Calculated properties

With r2SCAN with HSE06 band edges, we obtain for a nitrogen-for-oxygen substitution (NO) in Ba$_3$Sn$_2$O$_7$ (space group I4/mmm) (on the 8g position, fractional coordinates 0, 0.5, 0.1) a 300 K emission peak width (FWHM) for capture of a VBM hole by the -1 charge state of 0.56 eV.